PBEsol+D3(BJ) predicts that BaMgZnGa2 in No. 119 (+1% [110] uniaxial strain) has a DOS near E_F (about ±0.2 eV) of 0.451 states/eV per atom, an elastic strain energy of 0.518 meV atom⁻¹ and a σ (uniaxial, tension positive) of 0.727 GPa. r2SCAN gives Ba12Au5In in No. 71 a total spin magnetic moment with spin-orbit coupling of 0.75 μB per formula unit. DD-RSH-CAM gives the Mo(Si) defect in 3C-SiC in No. 216 a (2+/+) level relative to the valence band maximum of 0.73 eV, a (2+/+) level's depth below the conduction band minimum of 1.73 eV, a (+/0) level relative to the valence band maximum of 1.32 eV and a donor ionization energy (+/0) of 1.14 eV. r2SCAN+rVV10 predicts that KAcTiS4 in No. 11 has a 3p orbital population per K atom (occupied states) of 6.0, a centroid of the occupied K 3p PDOS (E_VBM = 0) of -12.66 eV, a 6d orbital population per Ac atom (occupied states) of 1.8, a 5f orbital population per Ac atom (occupied states) of 0.5, a centroid of the occupied Ac 5f PDOS (E_VBM = 0) of -2.84 eV and a 3d orbital population per Ti atom (occupied states) of 2.7. r2SCAN+rVV10 predicts that AuPCl4 in No. 14 has an E_hull of 0.0 meV atom⁻¹, a cohesive energy of the solid of 2.87 eV per atom, a theoretical density of 3.94 g/cm³ and a formation enthalpy with spin-orbit coupling of -0.761 eV per atom. r2SCAN predicts that a dilute Sn dopant in Ru (remark: it replaces Ru) has a solution enthalpy referenced to the pure solute element of 0.82 eV, a ΔH_soln (at solute saturation) of 1.07 eV, a relaxation volume ΔV_rel of 6.0 Å³ per solute atom and a strongest impurity–vacancy binding energy (vacancy on a neighbouring site) of 0.59 eV. PBEsol gives monoclinic In2Ge2O7 (under biaxial strain of +0.5% in the (001) plane) (remark: without LO-TO splitting) a highest Γ-point phonon frequency of 976 cm⁻¹. r2SCAN predicts that Ir2ZrIn in No. 139 has a shear modulus of 96.7 GPa, a Young modulus of 252 GPa, a negative ratio of transverse to axial strain of 0.30, a theoretical density of 14.3 g/cm³, a bulk modulus (K) of 211 GPa and an elastic anisotropy (universal index) of 0.33. r2SCAN gives Li2CuO3 in No. 12 a volume per atom of 8.3 Å^3/atom. r2SCAN gives Y3AlGe3 in No. 63 an absorption cross section per unit volume of a small sphere in water from 400 to 700 nm of 13 μm²/μm³ and an absorption cross section per unit volume of a small sphere in water from 700 to 1350 nm of 5.0 μm²/μm³. r2SCAN predicts that Ta2NbSn3Se6 in P-62m has a volume per atom of 23.7 Å^3/atom. r2SCAN predicts that AlB2-type HfB2 in P6/mmm has an E_f of -1.07 eV per atom. In experiments on it, the formation enthalpy is -336.6 kJ/mol, or -1.163 eV/atom (hexagonal, 298 K).